First-principles data

[DFT-PBEsol] FeSi-type osmium monosilicide: cell volume V (8 atoms) = 106.7 Å³, volume per atom = 13.33 Å³
[PET-OMat-S (machine-learned potential)] In2AsSb in P3m1: cell volume V = 132.5 Å³, number of atoms in the cell = 4, volume per atom = 33.14 Å³
[DFT-HSE06] Bi₃CdGe₃As₅O₂₄ in No. 143: cell volume V (36 atoms) = 420.1 Å³
[MACE-MPA-0 (machine-learned potential)] potassium indium oxide KInO₂ in No. 166: cell volume V (hexagonal axes, 12 atoms) = 210.2 Å³
[PET-OMat-S (machine-learned potential)] copper tin telluride Cu₂SnTe₃ in No. 44: cell volume V (12 atoms) = 352.8 Å³
[DFT-r2SCAN] manganese chromium selenide MnCr₂Se₄ in No. 12: cell volume V (Z = 2) = 286.9 Å³
[BLYP] magnesium vanadium germanide MgVGe in No. 129: cell volume V = 105.5 Å³, number of formula units Z = 2
[DFT-r2SCAN] ScAg2Zn in Fm-3m: cell volume V = 279.2 Å³, number of formula units Z = 4, volume per atom = 17.45 Å³
[DFT-r2SCAN] D022-TiGa₃: cell volume V = 123.7 Å³, number of formula units Z = 2
[r2SCAN+rVV10] cadmium gallium telluride in No. 111: cell volume V = 223.9 Å³, number of atoms in the cell = 7
[DFT-r2SCAN] Co₂Cu₃Al₃ intermetallic in No. 47 (remark: doubtful): cell volume V (Z = 1) = 96.73 Å³
[PET-OMAD-S (machine-learned potential)] strontium zinc arsenide SrZn₂As₂ in No. 164: cell volume V = 109.1 Å³, number of formula units Z = 1, volume per atom = 21.83 Å³
[SCAN] PbSi₃CGe₃ in No. 25: cell volume V (Z = 1) = 162.8 Å³, volume per atom = 20.35 Å³
[DFT-PBEsol] titanium chromium nitride Ti₃Cr₂N₅ in No. 12: cell volume V (20 atoms) = 179.1 Å³, volume per atom = 8.953 Å³
[DFT-HSE06] gold silver sulfide AuAgS₄ in No. 13: cell volume V (12 atoms) = 256.4 Å³
[DFT-HSE06] L12 Pt₃Mg: cell volume V = 60.16 Å³, number of formula units Z = 1
[DFT-PBE] Ag₃AuIn₄N₄I₄ in No. 5: cell volume V = 804.7 Å³, number of formula units Z = 2
[DFT-PBEsol] scandium indium nitride Sc₂InN₃ in No. 11: cell volume V = 139.2 Å³, number of atoms in the cell = 12, volume per atom = 11.60 Å³
[SevenNet-0 (machine-learned potential)] barium ruthenium nickel arsenide BaRuNiAs₂ in No. 119 (remark: doubtful: it relaxed to a cell whose proportions differ from the given one's by over 8%): cell volume V = 209.9 Å³, number of formula units Z = 2, volume per atom = 20.99 Å³
[PET-MAD-S 1.6 (machine-learned potential)] K2AgNbS4 in Fddd: cell volume V = 1784 Å³, number of atoms in the cell = 64, volume per atom = 27.87 Å³
[SOGGA] cadmium vanadium oxide CdVO₃ in No. 63: cell volume V (Z = 4) = 320.9 Å³, volume per atom = 16.04 Å³
[DFT-PBEsol] titanium tantalum oxide TiTaO₄ in No. 65: cell volume V = 133.2 Å³, number of atoms in the cell = 12, volume per atom = 11.10 Å³
[DFT (LDA)] K₄Be₄AsP₃ in No. 44: cell volume V (24 atoms) = 481.6 Å³
[PET-OMAD-S (machine-learned potential)] NaTlO2 in R-3m: cell volume V (hexagonal axes) = 162.3 Å³, number of formula units Z = 3, volume per atom = 13.53 Å³